According to r2SCANh, Sr2PdSe (No. 166) has a theoretical smallest direct gap of 1.247 eV. At the r2SCAN level, YCu3Be2 (P6/mmm) shows a volume of 13.3 Å³ per atom. At the r2SCAN level, Cr5CoIr6 (No. 71) shows a plasma frequency of 3.38 eV, a rms Fermi velocity of 2.75 ×10⁵ m/s, a resistivity times mean free path of 13.0 ×10⁻¹⁶ Ω m², a lowest plasma frequency of 2.79 eV, a highest plasma frequency of 4.24 eV and a resistivity times mean free path along best axis of 8.45 ×10⁻¹⁶ Ω m². According to r2SCAN+rVV10, CeAg8Te6 (No. 148) has a net magnetic moment of 0.00 μB per atom. According to r2SCAN+rVV10, K3Sr2USe6 (No. 12) has a formation energy of -1.82 eV per atom. According to PBEsol, SbGaO3 (No. 62) has a median energy of the optical transitions of 5.527 eV. According to HSE06, Cu2CoF6 (No. 12) has a sizes of the largest moments within atomic spheres (Co) of 2.63 μB and a sizes of the largest moments within atomic spheres (Cu) of 0.81 μB. At the r2SCAN level, La10Sn3P3 (No. 189) shows an interband ε2 (3 eV) of 12 and an interband ε2 (5 eV) of 7.9. According to PBEsol, ZnSc2In (No. 63) has a bulk modulus of 79 GPa. At the r2SCAN level, Na10Ni7Al12O36 (C2) shows a bulk modulus of 97 GPa. At the r2SCAN+rVV10 shifted to the HSE06 gap level, C22H20CuN4O6 (P-1) shows a refractive index at 589 nm (at 44° from a) of 1.64, a refractive index at 589 nm (at 6° from b) of 1.84 and a refractive index at 589 nm (at 37° from c) of 1.84. According to r2SCAN, CuAlTeSe (No. 24) has an elastic constant (C44) of 38.6 GPa, an elastic constant (C55) of 39.2 GPa and an elastic constant (C66) of 39.0 GPa.